First-principles data

CaMgC [P4/nmm, #129] / r2SCAN+rVV10 / total magnetic moment 0.00 μB/formula unit
LaIr3Be2 [P6/mmm, #191] / r2SCAN / magnetic moment 0.00 μB/formula unit
TaMnSi [P-62m] / PBE (remark: other calculations of this phase find no net moment) / magnetic moment per formula unit 0.61 μB
VAu2 [Immm, #71] / PBEsol (remark: not the ground state) / total magnetic moment 1.65 μB per formula unit
BaSr2RhO5 [Immm] / rVV10+SOC / total magnetic moment per formula unit 0.00 μB
Ca4ScO4N [I4/mmm] / r2SCANh / total spin moment 0.00 μB/formula unit
Hf2CrIr [P4/mmm] / r2SCAN / magnetic moment per formula unit 1.09 μB
KNi2CoO6 [Cm, #8] / r2SCAN+rVV10 / total spin moment 0.00 μB per formula unit
NaCdSb [P4/nmm, #129] / r2SCAN / magnetic moment 0.00 μB/formula unit
U2Co3Si [P63/mmc, #194] / r2SCAN / magnetic moment 0.00 μB/formula unit
CaNi2Ga9 [P6/mmm, #191] / PBE / net moment per formula unit 0.00 μB
LaPd2In [P63/mmc, #194] / r2SCAN / magnetic moment 0.00 μB per formula unit
Fe3Ni2 [R-3m, #166] / r2SCAN / magnetic moment per formula unit 10.22 μB
Fe5GaP [P4/mmm] / r2SCAN / total spin moment per formula unit 0.00 μB
MnHg [P4/mmm, #123] / r2SCAN / total magnetic moment per formula unit 0.00 μB
EuHfO3 [R-3c, #167] / r2SCAN / magnetic moment 7.0 μB/formula unit
CrAlH6 [R-3, #148] / PBEsol+SOC (remark: another spin order may be lower) / total magnetic moment 3.00 μB per formula unit
CaPdIn [P-62m, #189] / r2SCAN / net magnetic moment 0.00 μB/formula unit
indium zinc sulfide (ZnIn2S4) [I-42d, #122] / r2SCAN+rVV10 / magnetic moment 0.00 μB/formula unit
rhombohedral Ir3Te8 / r2SCAN / net moment 0.00 μB/formula unit
Ga8Bi3Sb5 [Pm] / r2SCAN+rVV10 / total spin moment 0.00 μB/formula unit
Ni7Al [Fm-3m, #225] / r2SCAN / net magnetic moment 3.98 μB/formula unit
phoenicochroite (lead chromate oxide) / r2SCAN+rVV10 / total magnetic moment 0.00 μB per formula unit
Mg4Pt5ZnGe5 [I-4m2] / r2SCAN / total spin moment 0.00 μB per formula unit